DFT results

| compound | space group | case | theory | result |
|---|---|---|---|---|
| Ca3Rh4Ga4 | I-43m | - | r2SCAN | electric field gradient (EFG) V_zz at gallium nuclei -9.01 ×10²¹ V/m²; (V_xx − V_yy)/V_zz at the Ga site 0.00; absolute value of the nuclear quadrupole coupling constant of gallium 37.3 MHz; Ga NQR frequency ν_NQR (highest line) 18.6 MHz |
| C5H5BF4KNO | No. 57 | - | r²SCAN+rVV10 | ΔH_f -1.11 eV/atom |
| Gd3CoNi | No. 12 | - | r2SCAN | 400–700 nm absorption cross section per volume of a sphere in water in the small-particle limit 18 μm²/μm³; 700–1350 nm absorption cross section per volume of a sphere in water in the small-particle limit 5.6 μm²/μm³ |
| PtAl3 | No. 166 | - | HSE06 | calculated bandgap 0.00 eV |
| wolframite InTaO4 | P2/c | Sn on In's site, in the growth that favours it most | r²SCAN with HSE06 band edges | formation energy for E_F in the middle of the band gap -0.70 eV |
| BaEr2CoO5 | No. 62 | - | r²SCAN+U | maximum sphere-projected spin moment m_s without 4f moments 2.49 Bohr magnetons; stabilization energy of the best altermagnetic state over the best competing magnetic state -1.0 meV per magnetic atom |
| Ba2MgAlSi2 | Ibam | - | r2SCAN | Ba 5d PDOS at E_F (states/eV/Ba atom) 1.20; Al 3p PDOS at E_F (states/eV/Al atom) 0.19; Si 3p PDOS at E_F (states/eV/Si atom) 0.14 |
| Ca2Ga3Al2 | No. 12 | - | r2SCAN | elastic constant C44 35.7 GPa; elastic constant C55 30.9 GPa; elastic constant C66 50.9 GPa; elastic constant C15 -10.5 GPa; elastic constant C25 -2.0 GPa; elastic constant C35 -11.8 GPa |
| ordered CaSe0.5Te0.5 | No. 123 | As_{Se} defect, 10% As substitution | MS-PBEl | total spin magnetic moment of the cell 1 Bohr magnetons |
| BaCuGa2 | No. 63 | - | r²SCAN+rVV10 | ΔH_f -0.42 eV/atom |
| melilite-type K2CoV2O7 | - | - | r²SCAN+U | mean local plus induced spin moment per Co atom 3 Bohr magnetons |
| Pd2IrSe2 | No. 72 | - | r2SCAN | electric field gradient (EFG) V_zz at selenium nuclei -11.7 ×10²¹ V/m²; (V_xx − V_yy)/V_zz at the Se site 0.27 |